Computed values

crystal & symmetry & system & method & remark & result \\
\hline
BaSc$_2$S$_4$O$_{12}$ & P$\bar{1}$, no. 2 & - & mBJ & - & m$_h$* (harmonic average over directions) 2.474 mₑ \\
La3Rh7P2 & Cmmm & - & DFT-r2SCAN & - & calculated E$_{gap}$ 0.00 eV \\
UPuFeRu & F$\bar{4}$3m, no. 216 & - & DFT-r2SCAN & - & optical dielectric constant (real part, 633 nm) 2.1; imaginary part of the relative permittivity at 633 nm 51 \\
La$_2$TaIr$_3$ & R$\bar{3}$m, no. 166 & - & DFT-r2SCAN & - & L* value 78; a* value -3; CIE b* 1; CIE 1976 a,b chroma 3 \\
La$_3$Zn$_3$Ge$_2$SbO$_{14}$ & P321, no. 150 & (10$\bar{1}$0) surface plane, outermost layer O, subsurface La & DFT-r2SCAN & - & surface energy 0.83 J m-2 \\
La$_2$ScRh$_3$Sb$_4$ & P$\bar{4}$m2, no. 115 & - & DFT-r2SCAN & - & average volume of lanthanum atoms by Bader partitioning 23.3 Å^3; average volume of scandium atoms by Bader partitioning 12.3 Å^3; average volume of rhodium atoms by Bader partitioning 22.6 Å^3; average volume of antimony atoms by Bader partitioning 25.9 Å^3 \\
Hf$_2$ZnSi & P2$_1$/m, no. 11 & - & DFT-r2SCAN & - & stiffness coefficient c$_{11}$ 291 GPa; stiffness coefficient c$_{12}$ 73.1 GPa; stiffness coefficient c$_{13}$ 85.1 GPa; stiffness coefficient c$_{22}$ 249 GPa; stiffness coefficient c$_{23}$ 111 GPa; stiffness coefficient c$_{33}$ 215 GPa \\
Ba$_3$W$_2$O$_9$ & R$\bar{3}$m, no. 166 & vacant O site (Va$_\text{O}$), 18h site at (0.16, 0.84, 0.56), under the most favorable growth conditions for the defect & r2SCAN with HSE06 band edges & further charges may be stable; By its imaginary polar vibration the perfect crystal would distort at 0 K, and these numbers are for the undistorted form & formation energy (charge +2, Fermi level at VBM) -5.35 eV; formation energy (charge +1, Fermi level at VBM) -1.89 eV; formation energy (charge 0, Fermi level at VBM) 2.12 eV \\
Ga$_2$AlCrO$_6$ & R3, no. 146 & - & r2SCAN+U & - & frequency of the highest phonon mode 745 cm^-1; maximum ω$_{LO}$(Γ) 745 cm^-1; average phonon wavenumber 424 cm^-1; Θ$_D$ from the first moment of the phonon DOS 813 K; largest frequency gap in the phonon band structure 0 cm^-1; vibrational zero-point energy 78.8 meV/atom \\
NaSnVCl$_6$ & P$\bar{3}$1c, no. 163 & - & r2SCAN+U+rVV10 & - & energy above the ground-state hull 55 meV/atom; crystal density 3.00 g/cm3; ΔH$_f$ (incl. SOC) -1.467 eV per atom \\
MgZn2-type ThMn$_2$ & - & - & r2SCAN+DMFT at 600 K with a fixed double counting & - & change in resistivity ρ on lowering the assumed scattering rate from Γ to Γ/10 3 %; DMFT power factor in the paramagnetic state at 600 K 0.3 μW/(cm K²); electronic thermal conductivity κ$_e$ in the paramagnetic state at 600 K from DMFT 11.5 W m-1 K-1 \\
VRhP & Pnma, no. 62 & - & DFT-r2SCAN & - & energy above the ground-state hull 0.0 meV/atom; cohesive energy per atom 5.41 eV per atom; crystal density 7.71 g/cm3 \\
La2ZnGa & Fm-3m & - & DFT-r2SCAN & - & V/N 26.7 Å3/atom \\
LaCrOS$_2$ & Pnma, no. 62 & - & DFT-r2SCAN & - & average volume of lanthanum atoms by Bader partitioning 19.1 Å^3; average volume of chromium atoms by Bader partitioning 9.4 Å^3; average volume of oxygen atoms by Bader partitioning 11.9 Å^3; average volume of sulfur atoms by Bader partitioning 24.0 Å^3 \\
Ag$_2$CdGeTeSe$_3$ & Cm, no. 8 & - & r2SCAN+rVV10 & - & average phonon wavenumber 122 cm^-1; Θ$_D$ from the first moment of the phonon DOS 235 K; largest frequency gap in the phonon band structure 46 cm^-1; vibrational zero-point energy 22.8 meV/atom; specific heat at constant volume at 298 K 0.251 J g⁻¹ K⁻¹ \\
Pt7GeSi6 & P4/mmm & on the lattice of Co7GeSi6 & DFT-PBEsol & - & calculated E$_{gap}$ 0.00 eV \\